DFT results

When ScMnPb (P63/mmc) is calculated with vdW-DF, the unit cell volume is 129.3 Å³, the number of formula units Z is 2 and the volume per atom is 21.56 Å³.
When Ga4SnO8 (#12) is calculated with DFT (PBE), the unit cell volume (26 atoms) is 314.1 Å³.
When TiSnS4 (#14) is calculated with DFT (PBEsol), the unit cell volume (12 atoms) is 227.1 Å³ and the volume per atom is 18.93 Å³.
We ran DFT (r2SCAN) on CuZn3Te4 (#215) and found that its unit cell volume is 220.3 Å³ and its number of formula units Z is 1.
We ran DFT (r2SCAN) on CuGeNS (R3m) and found that its unit cell volume (hexagonal axes, 12 atoms) is 242.8 Å³ and its volume per atom is 20.24 Å³.
We ran DFT (PBEsol) on BaNbP2O8 (#164) and found that its unit cell volume is 174.6 Å³ and its number of formula units Z is 1.
When Na5HCl2F2 (#12) is calculated with DFT (r2SCAN), the unit cell volume is 327.0 Å³ and the number of atoms in the cell is 20.
We ran DFT (r2SCAN) on Mg3WN4 (#139) and found that its unit cell volume (Z = 2) is 158.2 Å³.
When AZTS (Ag2ZnSnS4) (#31) is calculated with DFT (PBEsol), the unit cell volume (16 atoms) is 355.9 Å³ and the volume per atom is 22.24 Å³.
When CsMo2O6 (Fd-3m) is calculated with PET-OMat-S (machine-learned potential), the unit cell volume is 1129 Å³ and the number of formula units Z is 8.
When double perovskite Ca2AlNbO6 is calculated with DFT (r2SCAN), the unit cell volume (Z = 2) is 221.2 Å³ and the volume per atom is 11.06 Å³.
When Sc4PO4Cl (#12) is calculated with DFT-LDA, the unit cell volume is 308.7 Å³, the number of formula units Z is 2 and the volume per atom is 15.44 Å³.
We ran DFT (PBEsol) on Ga3PAs2 (#44) and found that its unit cell volume (Z = 2) is 261.2 Å³.
We ran r2SCAN+rVV10 on YNi4ZnSn2 (#166) and found that its unit cell volume (hexagonal axes, Z = 3) is 375.6 Å³.
When Mo4SSe7 (#6) is calculated with GFN1-xTB (tight binding) (remark: doubtful: it relaxed to a cell whose proportions differ from the given one's by over 8%), the unit cell volume is 239.6 Å³, the number of atoms in the cell is 12 and the volume per atom is 19.97 Å³.
When lutetium oxide chloride (LuOCl) (#129) is calculated with DFT (PBE), the unit cell volume (6 atoms) is 99.36 Å³ and the volume per atom is 16.56 Å³.